Calculated properties

Sr2SnO2Se2 (#12) (T = 600 K) was studied in r²SCAN, where its frequency at 50% cumulative lattice thermal conductivity for 100 nm grains equals 63 cm^-1 and its frequency at 90% cumulative lattice thermal conductivity for 100 nm grains equals 363 cm^-1.
KNaGdTaO5 (#129) (T = 300 K) was studied in r²SCAN, where its frequency at 50% cumulative lattice thermal conductivity for 100 nm grains equals 54 cm^-1 and its frequency at 90% cumulative lattice thermal conductivity for 100 nm grains equals 357 cm^-1.
Within r2SCAN+U, Rb2CoF4 (I4/mmm) (at 300 K) is found to have a frequency at 50% cumulative lattice thermal conductivity for 100 nm grains of 58 cm^-1 and a frequency at 90% cumulative lattice thermal conductivity for 100 nm grains of 258 cm^-1.
Na4SnS4 (#114) (T = 300 K) was studied in r²SCAN, where its frequency at 50% cumulative lattice thermal conductivity for 100 nm grains equals 40 cm^-1 and its frequency at 90% cumulative lattice thermal conductivity for 100 nm grains equals 165 cm^-1.
Ho2O2(CN2) (#164) (T = 600 K) was studied in r²SCAN, where its frequency at 50% cumulative lattice thermal conductivity for 100 nm grains equals 88 cm^-1 and its frequency at 90% cumulative lattice thermal conductivity for 100 nm grains equals 186 cm^-1.
SrBiCuOSe2 (#11) (T = 300 K) was studied in r²SCAN, where its frequency at 50% cumulative lattice thermal conductivity for 100 nm grains equals 41 cm^-1 and its frequency at 90% cumulative lattice thermal conductivity for 100 nm grains equals 539 cm^-1.
Within r2SCAN+rVV10, Sc3In3ZrSe8 (#166) (T = 300 K) is found to have a frequency at 50% cumulative lattice thermal conductivity for 100 nm grains of 65 cm^-1 and a frequency at 90% cumulative lattice thermal conductivity for 100 nm grains of 220 cm^-1.
Within r²SCAN, half-Heusler ScRhTe (T = 600 K) is found to have a frequency at 50% cumulative lattice thermal conductivity for 100 nm grains of 82 cm^-1 and a frequency at 90% cumulative lattice thermal conductivity for 100 nm grains of 131 cm^-1.
Within r²SCAN, double perovskite Ba2CaTeO6 (T = 300 K) is found to have a frequency at 50% cumulative lattice thermal conductivity for 100 nm grains of 89 cm^-1 and a frequency at 90% cumulative lattice thermal conductivity for 100 nm grains of 275 cm^-1.
Within r2SCAN+rVV10, AsS2 (C2) (at 300 K) is found to have a frequency at 50% cumulative lattice thermal conductivity for 100 nm grains of 47 cm^-1 and a frequency at 90% cumulative lattice thermal conductivity for 100 nm grains of 146 cm^-1.
Within r²SCAN, CuMnCr4S8 (#216) (T = 600 K) is found to have a frequency at 50% cumulative lattice thermal conductivity for 100 nm grains of 70 cm^-1 and a frequency at 90% cumulative lattice thermal conductivity for 100 nm grains of 159 cm^-1.
Zn4MnSe5 (Cm) (at 300 K) was studied in r²SCAN, where its frequency at 50% cumulative lattice thermal conductivity for 100 nm grains equals 60 cm^-1 and its frequency at 90% cumulative lattice thermal conductivity for 100 nm grains equals 125 cm^-1.
Within r²SCAN, MoCr2Si6 (C222) (at 600 K) is found to have a frequency at 50% cumulative lattice thermal conductivity for 100 nm grains of 161 cm^-1 and a frequency at 90% cumulative lattice thermal conductivity for 100 nm grains of 310 cm^-1.
Zn2Sn2Sb3P (#5) (T = 600 K) was studied in r2SCAN+rVV10, where its frequency at 50% cumulative lattice thermal conductivity for 100 nm grains equals 45 cm^-1 and its frequency at 90% cumulative lattice thermal conductivity for 100 nm grains equals 97 cm^-1.
Within r2SCAN+rVV10, BaAl2Se4 (#66) (T = 600 K) is found to have a frequency at 50% cumulative lattice thermal conductivity for 100 nm grains of 51 cm^-1 and a frequency at 90% cumulative lattice thermal conductivity for 100 nm grains of 170 cm^-1.
Within r²SCAN, Zn2TaN3 (#36) (T = 600 K) is found to have a frequency at 50% cumulative lattice thermal conductivity for 100 nm grains of 79 cm^-1 and a frequency at 90% cumulative lattice thermal conductivity for 100 nm grains of 170 cm^-1.
Within r²SCAN, TbBS3 (#33) (T = 300 K) is found to have a frequency at 50% cumulative lattice thermal conductivity for 100 nm grains of 46 cm^-1 and a frequency at 90% cumulative lattice thermal conductivity for 100 nm grains of 100 cm^-1.
Within r²SCAN, Zn2InCr3S8 (#166) (T = 600 K) is found to have a frequency at 50% cumulative lattice thermal conductivity for 100 nm grains of 66 cm^-1 and a frequency at 90% cumulative lattice thermal conductivity for 100 nm grains of 192 cm^-1.
Ba2Co(BO3)2 (#12) (T = 600 K) was studied in r2SCAN+U, where its frequency at 50% cumulative lattice thermal conductivity for 100 nm grains equals 68 cm^-1 and its frequency at 90% cumulative lattice thermal conductivity for 100 nm grains equals 273 cm^-1.
Ca6Sn2NH (#225) (T = 600 K) was studied in r²SCAN, where its frequency at 50% cumulative lattice thermal conductivity for 100 nm grains equals 65 cm^-1 and its frequency at 90% cumulative lattice thermal conductivity for 100 nm grains equals 180 cm^-1.
Within r²SCAN, pyrochlore Y2Pt2O7 (T = 300 K) is found to have a frequency at 50% cumulative lattice thermal conductivity for 100 nm grains of 88 cm^-1 and a frequency at 90% cumulative lattice thermal conductivity for 100 nm grains of 197 cm^-1.
Within r²SCAN, LuTa7O19 (P-6c2) (at 300 K) is found to have a frequency at 50% cumulative lattice thermal conductivity for 100 nm grains of 91 cm^-1 and a frequency at 90% cumulative lattice thermal conductivity for 100 nm grains of 338 cm^-1.
Within r²SCAN, La2SiO4(CO3) (P-1) (at 300 K) is found to have a frequency at 50% cumulative lattice thermal conductivity for 100 nm grains of 68 cm^-1 and a frequency at 90% cumulative lattice thermal conductivity for 100 nm grains of 278 cm^-1.
Within r²SCAN, BaZrWO6 (#163) (T = 600 K) is found to have a frequency at 50% cumulative lattice thermal conductivity for 100 nm grains of 49 cm^-1 and a frequency at 90% cumulative lattice thermal conductivity for 100 nm grains of 260 cm^-1.